When Li4PCl [I41/a] is calculated with r2SCAN+rVV10, the density is 1.49 g/cm³ and the cohesive energy is 3.06 eV/atom. When Rb7V2F11 [I4/mmm] is calculated with r2SCAN+U, the density is 3.97 g/cm³ and the energy above competing phases is 11 meV/atom. When NbPdP8 [P-1] is calculated with r2SCAN, the density is 3.83 g/cm³, the energy above competing phases is 324 meV/atom, the cohesive energy is 3.82 eV/atom and the states at Fermi level is 0.38 per eV per atom. When BaSnP2S6 [P2_1] is calculated with r2SCAN+rVV10, the density is 3.46 g/cm³ and the cohesive energy is 4.03 eV/atom.